Cl2HgO2Pb2 (space group C2/m, #12), under biaxial strain of +2.4% in the (010) plane, other dimensions fixed / DFT-LDA / strain energy: 6.822 meV per atom / average in-plane stress (tensile positive): 2.006 GPa
Hf2N2O (space group I4/mmm, #139), substitutional iron impurity at the hafnium site / r2SCAN with HSE06 band edges / (0/−) thermodynamic transition level above the valence band edge: 1.30 eV / (0/−) thermodynamic transition level below the conduction band edge: 1.73 eV / (−/2−) thermodynamic transition level above the valence band edge: 2.77 eV
Ni2CuGa (space group P4/mmm) / HSE06 hybrid DFT / density of electronic states g(E) within roughly 0.2 eV on either side of the Fermi level: 0.214 states/eV per atom
zinc blende GaP (space group F-43m, #216), missing phosphorus atom paired with a substitutional cadmium impurity at the gallium site / HSE06 hybrid DFT (remark: v_P(-3) can rearrange into a lower defect; v_P can rearrange into a lower defect; a lower state of v_P(-3) may be missing) / pair binding energy for Fermi energy at the conduction band edge (energy released on pairing): 0.10 eV
Cu4P3S4 (space group P-1, #2) / PBEsol+D3(BJ) / calculated smallest valence-to-conduction band gap at the same k-point: 1.145 eV
SSiTe2Y4 (space group P2/m, #10) / r2SCAN+rVV10 / ΔHf: -1.7 eV/atom
TlMnCrI6 (space group P312) / r2SCAN+SOC / orbital moment of Cr for c-axis magnetisation: 0.055 μ_B / Cr orbital moment for magnetization along [1 −1 0]: 0.055 μ_B
Mn-Fe compound Mn6Fe7 (space group R-3m, #166) / r2SCAN meta-GGA / incompressibility: 117 GPa
yttrium scandium aluminum nitride YSc2AlN4 (space group R-3m, #166), at 3 GPa / HSE06 hybrid DFT / minimum optical phonon frequency ω_min at the Γ point (imaginary modes negative): 142.0 cm^-1
CSi7 (space group P-4m2, #115), at 15 GPa / GFN1-xTB (tight binding) / calculated band gap: 0.0 eV
SiC(110) [F-43m]/rhombohedral NdAlO3(10-14) junction / r2SCAN+rVV10 / interfacial work of separation: 3.32 J m-2 / shortest interfacial contact distance: 1.68 angstrom / interface dipole potential step ΔV: 1.75 eV
La-Ag-In compound La3Ag6In5 (space group Immm, #71) / r2SCAN meta-GGA / reflectivity (450 nm): 52 % / reflectivity (550 nm): 57 % / reflectivity (633 nm): 55 % / reflectivity (650 nm): 55 %